Calculated properties

Formula  Space group  Method  Remark  Result
MoVTiSi$_{6}$  P2  PET-MAD-S 1.6 (machine-learned potential)  -  unit cell volume (9 atoms) 117.9 Å³
Pd$_{3}$K$_{2}$Se$_{4}$  Fmmm  DFT-r2SCAN  -  unit cell volume 933.5 Å³; number of formula units Z 4
Hf$_{5}$Sc$_{3}$YGe$_{8}$Se$_{24}$  Cm  r2SCAN+D4  -  volume of the conventional unit cell (82 atoms) 2049 Å³
InTi$_{6}$Se  Pm$\bar{3}$  DFT-r2SCAN  -  unit cell volume 137.0 Å³; number of atoms in the cell 8
LaY2NbO7  Cmcm  SevenNet-0 (machine-learned potential)  -  cell volume 616.7 Å³; number of atoms in the cell 44; volume per atom 14.02 Å³
ZnSiAsP  I2$_{1}$2$_{1}$2$_{1}$  optB86b-vdW  -  unit cell volume (16 atoms) 327.1 Å³
Zn$_{3}$MgPo$_{4}$  P$\bar{4}$3m  r2SCAN+rVV10  -  volume of the unit cell (8 atoms) 259.2 Å³
pyrite-type platinum diarsenide  -  SCAN  -  unit cell volume 212.8 Å³; number of atoms in the cell 12; volume per atom 17.73 Å³
CdCu$_{2}$SiSe$_{4}$  I$\bar{4}$2m  PET-OMat-S+D3(BJ) (machine-learned potential)  -  volume of the conventional unit cell 353.3 Å³; number of atoms in the cell 16
Co$_{2}$ZrCa  P4/mmm  HSE12s  doubtful  unit cell volume (Z = 1) 81.41 Å³
Ta$_{2}$K$_{3}$AsS$_{11}$  Cc  vdW-DF3-opt2  -  cell volume 1633 Å³; number of atoms in the cell 68; volume per atom 24.01 Å³
BaFeAsO6  P312  r2SCAN+rVV10  not the ground state  unit-cell volume 119.9 Å³; number of formula units Z 1
PbSi$_{5}$  Imm2  DFT-PBEsol  -  cell volume V (Z = 2) 271.2 Å³
TaTi2O6  P-31m  SevenNet-0 (machine-learned potential)  -  unit-cell volume 97.73 Å³; number of formula units Z 1
Sn$_{2}$GeSi$_{3}$N$_{8}$  Pm  DFT-PBEsol  -  conventional cell volume 180.1 Å³; number of formula units Z 1; volume per atom 12.86 Å³
TiSnSr$_{2}$O$_{6}$  I4/m  DFT-PBE  -  unit cell volume (20 atoms) 259.6 Å³; volume per atom 12.98 Å³